First-principles data

## monoclinic Li1 O4 Rb1 W1 (Cc, monoclinic)
r²SCAN results
electron mass (at 14° from c): 0.63 m_e
electron mass (at 14° from the normal to the bc plane): 0.73 m_e
electron mass (along b): 0.80 m_e

## tetragonal Br2 Ca2 O2 Zn1 (I4/mmm, tetragonal)
r2SCAN+rVV10 results
electron mass (in the ab plane): 0.77 m_e
electron mass (along c): 0.75 m_e

## tetragonal F13 H4 P1 Sr2 (P4122, tetragonal)
r²SCAN results
electron mass (in the ab plane): 0.60 m_e
electron mass (along c): 0.62 m_e

## rhombohedral B2 Ni1 O6 Pd1 (R-3, rhombohedral)
r2SCAN+U results
electron mass (in the ab plane): 6.5 m_e
electron mass (along c): 8.2 m_e

## alpha-tin monoselenide (Pnma, orthorhombic)
r2SCAN+rVV10 results
electron mass (along b): 0.17 m_e
electron mass (along c): 0.19 m_e
electron mass (along a): 0.50 m_e

## tetragonal Br2 In1 Rb1 (P4/mmm, tetragonal)
r2SCAN+rVV10 results
electron mass (in the ab plane): 0.26 m_e
electron mass (along c): 1.4 m_e

## rhombohedral As4 Cd1 In4 S1 (R3m, rhombohedral)
r2SCAN+rVV10 results
electron mass (in the ab plane): 0.027 m_e
electron mass (along c): 0.049 m_e

## ilmenite nickel(II) titanate
r2SCAN+U results
electron mass (in the ab plane): 4.2 m_e
electron mass (along c): 22 m_e

## monoclinic Br6 Cd1 Mn2 (C2/m, monoclinic)
r2SCAN+U+rVV10 results
electron mass (at 8° from the normal to the ab plane): 0.37 m_e
electron mass (along b): 0.39 m_e
electron mass (at 8° from a): 0.55 m_e

## monoclinic K1 Li1 Se3 Zr1 (P21/m, monoclinic)
r2SCAN+rVV10 results
electron mass (along b): 0.34 m_e
electron mass (along a): 2.1 m_e

## monoclinic ordered Cs1.5K0.5TcO4 (C2/m, monoclinic)
r²SCAN results
electron mass (along b): 3.5 m_e
electron mass (at 11° from a): 3.6 m_e
electron mass (at 11° from the normal to the ab plane): 5.5 m_e

## tetragonal Au1 H4 N1 Se4 W1 (I-4, tetragonal)
r2SCAN+rVV10 results
electron mass (in the ab plane): 1.9 m_e
electron mass (along c): 3.1 m_e